Calculated properties

DFT-r2SCAN run on spinel Y₂CdSe₄ finished: density = 4.98 g/cm³, energy above competing phases = 4 meV/atom, cohesive energy = 4.56 eV/atom
r2SCAN+U run on Ti₂O₃ (titanium sesquioxide) (#15) finished: density = 4.40 g/cm³ [measured: Ti2O3 (R-3c): density = 4.53 g/cm³ (298 K)]
r2SCAN+U+rVV10 run on Co₂In₂ZrTeO₁₀ (#14) finished: density = 6.59 g/cm³
DFT-r2SCAN run on Al₅P₂As₂N (#160) finished: density = 3.108 g/cm³, mean distance to the nearest neighbour = 2.249 Å, lattice constant a = 3.788 Å, lattice constant c = 46.53 Å, mean distance from the N site to its 4 nearest neighbours = 2.150 Å
DFT-r2SCAN run on PbMg₄Se₂Te₃ (#119) finished: density = 4.282 g/cm³, mean distance to the nearest neighbour = 2.716 Å, lattice constant a = 4.480 Å, lattice constant c = 32.66 Å, mean distance from the Mg site to its 4 nearest neighbours = 2.698 Å
r2SCAN+rVV10 run on amorphous Ge38Sb11Se51 (remark: a learned potential made the glass) finished: density = 4.868 g/cm³, Young's modulus = 26.372 GPa, mean coordination = 2.883, mean bond length = 2.517 Å, formation energy = -0.126 eV/atom
DFT-r2SCAN run on Ta₂Mo₃ (#139) finished: density = 13.13 g/cm³, energy above competing phases = -4 meV/atom, cohesive energy = 6.76 eV/atom, states at Fermi level = 0.55 per eV per atom
DFT-r2SCAN run on Tb₂Co₃Ge₅ (#72), spin-unpolarized finished: density = 8.89 g/cm³, states at Fermi level = 0.611 per eV per atom
DFT-r2SCAN run on Sr₂IrBe (#160) finished: density = 5.37 g/cm³, energy above competing phases = 45 meV/atom, cohesive energy = 3.94 eV/atom, states at Fermi level = 0.67 per eV per atom
r2SCAN+rVV10 run on GeSb₂Se₅ (#11) finished: density = 5.51 g/cm³, energy above competing phases = 79 meV/atom, cohesive energy = 3.11 eV/atom, states at Fermi level = 0.08 per eV per atom
DFT-r2SCAN run on Ti₅VZn₂ (#139) finished: density = 5.43 g/cm³
r2SCAN+rVV10 run on KSc₂AsS₂ (#164) finished: density = 3.38 g/cm³, energy above competing phases = 6 meV/atom, cohesive energy = 5.00 eV/atom, states at Fermi level = 0.03 per eV per atom
r2SCAN+rVV10 run on ZnBeS₂ (#115) finished: density = 3.43 g/cm³, energy above competing phases = 31 meV/atom, cohesive energy = 4.01 eV/atom
DFT-r2SCAN run on Heusler Co₂TiSn (#225) finished: density = 8.50 g/cm³, energy above competing phases = -68 meV/atom, cohesive energy = 4.72 eV/atom, states at Fermi level = 0.21 per eV per atom [measured: density = 8.49 g/cm³ (AlCu2Mn type, X-ray density)]
r2SCAN+rVV10 run on CuCrP₂Se₆ (copper chromium selenophosphate) (#15) finished: density = 4.88 g/cm³, energy above competing phases = -18 meV/atom, cohesive energy = 3.45 eV/atom
DFT-r2SCAN run on ErScS₃ (#62) finished: density = 4.89 g/cm³, energy above competing phases = 16 meV/atom